Computed values

Q: What does PBEsol give for 2H-AlP?
A: The highest zone-centre vibration of the computed cell is 432.9 cm⁻¹.

Q: What does vdW-DF-cx give for Ni2CuIn in P4/mmm?
A: The volume is 13 Å³/atom.

Q: What does HSE06+SOC give for the junction between SiGe (Ge content 87.5%) and silicon (substrate: Ge(001))?
A: The electron barrier from the first layer into the second is -0.789 eV, the hole barrier from the first layer into the second is 0.446 eV, the theoretical first layer's gap is 0.811 eV and the theoretical second layer's gap is 0.469 eV.

Task: estimate the r2SCAN result for Hf₄In₂BN in P3̄m1, #164.
Answer: electrons per atom (filled shells, B 2p) 2.6, band centre from the Fermi level (filled shells, B 2p) -1.90 eV, electrons per atom (filled shells, N 2p) 4.0 and band centre from the Fermi level (filled shells, N 2p) -5.88 eV

Q: What does SCAN give for PbZn₄Te₅ in I4/mmm, #139?
A: The volume is 26 Å³/atom.

Q: What does r²SCAN+rVV10 give for Ba3N in P63/mcm?
A: The plasma frequency along a is 2.84 eV, the plasma frequency along b is 2.84 eV, the plasma frequency along c is 1.98 eV and the highest plasma frequency of any direction is 2.84 eV.

Task: estimate the r²SCAN+DMFT at 600 K with a fixed double counting, paramagnetic result for TiNi2 in I4/mmm.
Answer: paramagnet's gap by DMFT 0.0 eV, mass enhancement by DMFT 1.22, electronic heat capacity coefficient γ by DMFT, per formula unit 6.2 mJ/(mol K²), instantaneous local moment by DMFT 1.58 μB and lasting local moment by DMFT 0.09 μB

Task: estimate the r²SCAN+rVV10 result for Zr₀.₄₁Hf₀.₃₃La₀.₂₆O₁.₅N₀.₂₄ glass (remark: a learned potential made the glass).
Answer: density 7.085 g/cm³, Young's modulus 131.430 GPa, mean coordination of the cations 6.442, mean bond length 2.241 Å and formation energy -3.421 eV/atom

Task: estimate the r²SCAN+rVV10 result for Tl2DyGaI6 in R3.
Answer: electron mass (in the ab plane) 1.6 m_e and electron mass (along c) 0.82 m_e

Q: What does r2SCAN give for Li3MnTi2Se6 in P-1?
A: The net moment is 0.0 μB/atom.

Task: estimate the r²SCAN+rVV10 result for Ba3MgUS6 in R-3c.
Answer: sizes of spin moments (with spin-orbit coupling, U) 1.73 μB and net spin moment (with spin-orbit coupling) 1.85 μB per formula unit

Q: What does HSE06 with spin-orbit coupling give for Sn₂Sb in R3̄m, #166?
A: The band gap by HSE06 with spin-orbit coupling is 0.00 eV and the topological band gap by HSE06 is 0.00 eV.

Q: What does PBEsol give for ordered Mg₀.₅Zn₀.₅S₀.₅Se₀.₅ in P6₃mc, #186?
A: The volume is 23 Å³/atom.

Q: What does PBEsol give for ZrAuAl in F4̄3m, #216 (-1% biaxial strain in the (001) plane)?
A: The volume is 20 Å³/atom.

Task: estimate the r2SCAN result for BaAu₆Sn₂ in P4/mmm, #123.
Answer: interband ε2 (0.5 eV) 39, interband ε2 (0.75 eV) 45, interband ε2 (1 eV) 33, interband ε2 (1.25 eV) 33, interband ε2 (1.5 eV) 25 and interband ε2 (2 eV) 29

Task: estimate the r2SCAN result for Ca₆Pt₅Ag in Cmmm, #65.
Answer: bulk modulus 72 GPa

Q: What does r²SCAN+rVV10 with HSE06 band edges give for Cr on In's site in CdIn4As4Se in R3m (site 3a at 0 0 0.4)?
A: The zero phonon line (hole capture at charge 0) is 0.23 eV, the relaxation energy (hole capture at charge 0) is 0.17 eV, the mean phonon energy (hole capture at charge 0) is 19 meV, the lower bound on the Huang Rhys factor (hole capture at charge 0) is 9.1 and the classical barrier to nonradiative capture (hole capture at charge 0) is 0.00 eV.

Task: estimate the r²SCAN+rVV10 result for Cs₃KPu₂Br₉ in C2/m, #12.
Answer: sizes of spin moments (with spin-orbit coupling, Pu) 4.99 μB

Task: estimate the PBEsol result for PbTi₄O₉ in C2, #5.
Answer: hole mass (harmonic mean over directions) 3.045 m_e, shear modulus (Hill average) 18.31 GPa, Young's modulus (Hill average) 50.93 GPa, Poisson's ratio (Hill average) 0.391 and longitudinal speed of sound in a polycrystal 4.618 km/s

Q: What does optB88-vdW give for RuN2 in Pnnm?
A: The lowest optical phonon at the zone centre (negative if imaginary) is 187.3 cm⁻¹.

Q: What does HISS+SOC give for Y₂SiSe in P4/mmm, #123 (on the lattice of Sc2SiSe)?
A: The theoretical band gap is 0.0 eV.

Q: What does HSE06 give for Pu₂Ti₂O₅S₂ in I4/mmm, #139?
A: The theoretical least direct gap is 0.23 eV.

Task: estimate the PBEsol result for ordered Mg₀.₄Cd₀.₆S₀.₈Se₀.₂ in R3m, #160 (remark: without LO-TO splitting).
Answer: top optical phonon 367 cm-1

Q: What does AM05 give for bytízite (Cu₃SbSe₃)?
A: The energy of formation is -0.1 eV/atom.
Experiment gives Cu3SbSe3 (Pnma) a formation enthalpy of -164 kJ/mol (298 K, EMF).